DFT results

When hexagonal Al1 Si2 Y6 (P-62m) is calculated with r2SCAN, the unit cell volume is 236.9 Å³, the number of atoms in the cell is 9 and the volume per atom is 26.32 Å³. When tetragonal Be1 P2 Si1 (I-42d) is calculated with HSE06+D3, the unit cell volume is 256.0 Å³, the number of atoms in the cell is 16 and the volume per atom is 16.00 Å³. We ran PBE on rock-salt TaC and found that its unit cell volume (8 atoms) is 88.73 Å³. When tetragonal Be1 Cu2 (I4/mmm) is calculated with PBEsol, the conventional cell volume (Z = 2) is 60.30 Å³.